Simulation summary

compound; space group; system; method; remark; result
Sn3TeSe8; #166; calculated at 600 K; r2SCAN+rVV10; -; "median speed (heat carriers along the worst direction) 1.1 km/s; median lifetime (heat carriers along the worst direction) 26 ps"
Zn21NiIn2Te24; #6; -; r2SCAN; -; net magnetic moment 0.00 μB per atom
Gd2US5; #62; (110)-oriented surface, top layer S, then 2 S; r2SCAN; -; tensile surface stress averaged over directions 0.7 N/m
CaZrRhAl; #216; -; r2SCAN; doubtful; mean electron effective mass 0.29 electron masses
non-crystalline Al0.89Si0.11OxNy (N/(N+O) = 0.42); -; -; r2SCAN+rVV10; a learned potential made the glass; "electronic dielectric constant 3.39; static dielectric constant 9.43"
IrAg2Zn8; Immm; (001) surface, 5.7 Å film; PBEsol; -; work function 4.13 eV
Ag3BiF7; #8; -; r2SCAN; -; "electron density of states mass 16 m_e; effective density of conduction states at 300 K 1.6e+21 per cm³; distance to the next conduction band of its spin 2.99 eV; hole density of states mass 19 m_e; effective density of valence states at 300 K 2.2e+21 per cm³; distance to the next valence band of its spin 0.17 eV"
Ca4RhAg; #123; -; r2SCAN; -; "wavelength (dip in reflectance) 480 nm; reflectance (dip in reflectance) 53 %"
Mg2ZrSn; P4/mmm; -; r2SCAN+rVV10; -; "spin polarisation of the current, negative for the minority spin 0.00 %; root-mean-square Fermi velocity 5.99 10⁵ m/s; lowest plasma frequency of any direction 3.63 eV; resistivity times mean free path 19.6 10⁻¹⁶ Ω m²; resistivity times mean free path, along the best axis 18.0 10⁻¹⁶ Ω m²; resistivity times mean free path, along the worst axis 23.9 10⁻¹⁶ Ω m²"
LaAu2Zn2; #129; -; r2SCAN; -; states at Fermi level with spin-orbit coupling 0.67 per eV per atom
ZrNi9Sb2; #123; -; r2SCAN; -; "colour CIELAB (L*) 78; colour CIELAB (a*) 5; colour CIELAB (b*) 4; colour CIELAB (C*) 7"
YAgO2; #166; -; r2SCAN; -; "electrons' distance to the next band at their edge 3.33 eV; holes' least distance to the next band, among the states near their edge 0.53 eV; hole mass in the lightest direction 1.34 mₑ; hole mass in the heaviest direction 2.52 mₑ; distance from the holes' edge to the other spin's 0.00 eV; holes' distance to the next band at their edge 0.63 eV"